When Fe6Ti4O15 (iron titanium oxide) (space group P-1) is calculated with harmonic phonons (r²SCAN+U, with PBEsol+U's Born charges), the lowest q = 0 optical phonon wavenumber at the r2SCAN+U level (negative for an unstable mode) is 45 cm^-1, the max. phonon frequency at q = 0 (r2SCAN+U, without NAC) is 748 cm^-1, the wavenumber of the softest cell-doubling mode from r²SCAN+U (negative when imaginary) is 22 cm^-1, the top of the r²SCAN+U phonon spectrum is 749 cm^-1, the ⟨ω_ph⟩ (r2SCAN+U) is 362.2 cm^-1 and the vibrational zero-point energy at the r2SCAN+U level is 67.4 meV/atom.